Computed values

tetragonal Ba₁₁Os₄O₂₄ [I4₁/a] by r2SCAN -> elastic stiffness constant C16 1.7 GPa
rhombohedral LiSc₃I₈ [R3̄m] by r²SCAN+rVV10 -> elastic stiffness constant C11 45.6 GPa, elastic stiffness constant C12 12.0 GPa, elastic stiffness constant C13 7.1 GPa, elastic stiffness constant C33 25.4 GPa, elastic stiffness constant C44 5.7 GPa, elastic stiffness constant C14 0.9 GPa
trigonal Sr₃Cu₂TaO₉ [P3̄m1] by r2SCAN -> elastic stiffness constant C11 274 GPa, elastic stiffness constant C12 103 GPa, elastic stiffness constant C13 95.8 GPa, elastic stiffness constant C33 281 GPa, elastic stiffness constant C44 79.9 GPa, elastic stiffness constant C14 10.0 GPa
Ca5NbN4F2 [Amm2] by r2SCAN -> elastic stiffness constant C44 24.0 GPa, elastic stiffness constant C55 21.8 GPa, elastic stiffness constant C66 37.1 GPa
monoclinic C₁₆H₂₀S₂Si₂ [P2₁/c] by r²SCAN+rVV10 -> elastic stiffness constant C44 6.0 GPa, elastic stiffness constant C55 7.6 GPa, elastic stiffness constant C66 9.7 GPa, elastic stiffness constant C15 -5.8 GPa, elastic stiffness constant C25 0.5 GPa, elastic stiffness constant C35 1.3 GPa
tetragonal CuMg₆MnO₈ [P4/mmm] by r²SCAN+U -> elastic stiffness constant C11 277 GPa, elastic stiffness constant C12 114 GPa, elastic stiffness constant C13 127 GPa, elastic stiffness constant C33 239 GPa, elastic stiffness constant C44 125 GPa, elastic stiffness constant C66 135 GPa
monoclinic LaPd₈P₂ [C2/m] by r2SCAN -> elastic stiffness constant C46 -8.3 GPa
Sn3As2Te6 [R-3m] by r²SCAN+rVV10 -> elastic stiffness constant C11 86.5 GPa, elastic stiffness constant C12 24.7 GPa, elastic stiffness constant C13 28.6 GPa, elastic stiffness constant C33 47.3 GPa, elastic stiffness constant C44 40.6 GPa, elastic stiffness constant C14 -18.1 GPa
tetragonal ordered CaGa₁.₅Al₂.₅ [P4̄m2] by r2SCAN -> elastic stiffness constant C11 86.7 GPa, elastic stiffness constant C12 52.9 GPa, elastic stiffness constant C13 35.6 GPa, elastic stiffness constant C33 144 GPa, elastic stiffness constant C44 26.4 GPa, elastic stiffness constant C66 28.4 GPa
CaAu6Zn [P4/mmm] by r2SCAN -> elastic stiffness constant C11 119 GPa, elastic stiffness constant C12 116 GPa, elastic stiffness constant C13 87.7 GPa, elastic stiffness constant C33 138 GPa, elastic stiffness constant C44 28.6 GPa, elastic stiffness constant C66 50.4 GPa
LaRhPd2Ga4 [R-3m] by r2SCAN -> elastic stiffness constant C11 201 GPa, elastic stiffness constant C12 95.6 GPa, elastic stiffness constant C13 70.8 GPa, elastic stiffness constant C33 139 GPa, elastic stiffness constant C44 51.3 GPa, elastic stiffness constant C14 -28.9 GPa
SnSe3 [P21/m] by r²SCAN+rVV10 -> elastic stiffness constant C46 4.3 GPa
orthorhombic Ba₂MgZrSe₅ [Cmc2₁] by r²SCAN+rVV10 -> elastic stiffness constant C44 22.8 GPa, elastic stiffness constant C55 28.4 GPa, elastic stiffness constant C66 27.7 GPa
Ba8PdPt2In [P2/m] by r2SCAN -> elastic stiffness constant C11 26.7 GPa, elastic stiffness constant C12 16.0 GPa, elastic stiffness constant C13 16.6 GPa, elastic stiffness constant C22 35.0 GPa, elastic stiffness constant C23 15.5 GPa, elastic stiffness constant C33 26.9 GPa
orthorhombic La₂Mg₄NiAu [Amm2] by r2SCAN -> elastic stiffness constant C44 25.0 GPa, elastic stiffness constant C55 30.4 GPa, elastic stiffness constant C66 47.1 GPa
hexagonal Dy₁₂Mn₅C₁₅ [P6̄2m] by r2SCAN -> elastic stiffness constant C11 253 GPa, elastic stiffness constant C12 64.7 GPa, elastic stiffness constant C13 40.9 GPa, elastic stiffness constant C33 268 GPa, elastic stiffness constant C44 48.9 GPa
monoclinic La₃C₃Cl₂ [P2₁/c] by r2SCAN -> elastic stiffness constant C11 105 GPa, elastic stiffness constant C12 43.0 GPa, elastic stiffness constant C13 31.5 GPa, elastic stiffness constant C22 98.8 GPa, elastic stiffness constant C23 29.3 GPa, elastic stiffness constant C33 91.5 GPa
orthorhombic ScPtGa₂ [Cmcm] by r2SCAN -> elastic stiffness constant C44 72.4 GPa, elastic stiffness constant C55 88.7 GPa, elastic stiffness constant C66 45.4 GPa
MgZrPt4Zn2 [P4/mmm] by r2SCAN (remark: elastically unstable) -> elastic stiffness constant C11 273 GPa, elastic stiffness constant C12 98.5 GPa, elastic stiffness constant C13 128 GPa, elastic stiffness constant C33 311 GPa, elastic stiffness constant C44 62.1 GPa, elastic stiffness constant C66 -2.5 GPa
tetragonal Ca₂MgIr₄Ge₃ [P4̄m2] by r2SCAN -> elastic stiffness constant C11 199 GPa, elastic stiffness constant C12 90.5 GPa, elastic stiffness constant C13 116 GPa, elastic stiffness constant C33 200 GPa, elastic stiffness constant C44 43.6 GPa, elastic stiffness constant C66 69.5 GPa
tetragonal YbNi₂B₂C [I4/mmm] by r2SCAN -> elastic stiffness constant C11 283 GPa, elastic stiffness constant C12 123 GPa, elastic stiffness constant C13 137 GPa, elastic stiffness constant C33 304 GPa, elastic stiffness constant C44 70.0 GPa, elastic stiffness constant C66 150 GPa
orthorhombic ScFeSi [Pnma] by r2SCAN -> elastic stiffness constant C44 99.2 GPa, elastic stiffness constant C55 73.1 GPa, elastic stiffness constant C66 113 GPa
rhombohedral Sr₂Au₆GaSi [R3̄m] by r2SCAN -> elastic stiffness constant C11 121 GPa, elastic stiffness constant C12 64.5 GPa, elastic stiffness constant C13 69.8 GPa, elastic stiffness constant C33 100 GPa, elastic stiffness constant C44 21.7 GPa, elastic stiffness constant C14 -11.1 GPa
Sc3Pd2Zn3 [P-62m] by r2SCAN -> elastic stiffness constant C11 130 GPa, elastic stiffness constant C12 75.6 GPa, elastic stiffness constant C13 78.7 GPa, elastic stiffness constant C33 115 GPa, elastic stiffness constant C44 38.6 GPa
Li2ZnSnS4 [Pc] by r2SCAN -> elastic stiffness constant C46 -0.5 GPa
monoclinic KNF₅ [C2/m] by r²SCAN+rVV10 -> elastic stiffness constant C11 29.2 GPa, elastic stiffness constant C12 17.3 GPa, elastic stiffness constant C13 3.3 GPa, elastic stiffness constant C22 38.7 GPa, elastic stiffness constant C23 7.2 GPa, elastic stiffness constant C33 17.0 GPa
tetragonal Ru₂PdZn₉ [P4/mmm] by r2SCAN -> elastic stiffness constant C11 168 GPa, elastic stiffness constant C12 153 GPa, elastic stiffness constant C13 125 GPa, elastic stiffness constant C33 180 GPa, elastic stiffness constant C44 66.2 GPa, elastic stiffness constant C66 95.5 GPa
orthorhombic LaPd₄Cu [Cmmm] by r2SCAN -> elastic stiffness constant C44 34.9 GPa, elastic stiffness constant C55 52.2 GPa, elastic stiffness constant C66 36.3 GPa
orthorhombic NbVO₅ [Pnma] by r2SCAN -> elastic stiffness constant C11 184 GPa, elastic stiffness constant C12 79.9 GPa, elastic stiffness constant C13 90.3 GPa, elastic stiffness constant C22 186 GPa, elastic stiffness constant C23 86.9 GPa, elastic stiffness constant C33 151 GPa
monoclinic Sc₂RhGe [P2₁/m] by r2SCAN -> elastic stiffness constant C44 64.0 GPa, elastic stiffness constant C55 30.5 GPa, elastic stiffness constant C66 69.5 GPa, elastic stiffness constant C15 11.6 GPa, elastic stiffness constant C25 6.3 GPa, elastic stiffness constant C35 -10.8 GPa
cubic Gd₂Ru₂O₇ [Fd3̄m] by r2SCAN -> elastic stiffness constant C11 327 GPa, elastic stiffness constant C12 145 GPa, elastic stiffness constant C44 92.8 GPa
trigonal ZrNb₃Zn₈ [P3m1] by r2SCAN -> elastic stiffness constant C11 248 GPa, elastic stiffness constant C12 79.3 GPa, elastic stiffness constant C13 94.1 GPa, elastic stiffness constant C33 236 GPa, elastic stiffness constant C44 85.0 GPa, elastic stiffness constant C14 -1.2 GPa